Y3AsS2 (Immm), (100) surface, 7.9 Å film
functional: HSE06 hybrid DFT
remark: doubtful: it includes the strain energy of another functional's geometry
γ_surf: 1.2 J/m²

Ba2H3I(10-12) surface (No. 164)
functional: r2SCAN meta-GGA
γ_surf: 0.4 J/m²

Sr2Au3Ga6(10-10) surface (No. 189), 6.8 Å film
functional: AM05
remark: doubtful: it includes the strain energy of another functional's geometry
γ_surf: 1.0 J/m²

AgBiP2S6 (P-1), (10-1) surface, ending in S over S, S, S and AgBi
functional: r2SCAN+rVV10
γ_surf: 0.4 J/m²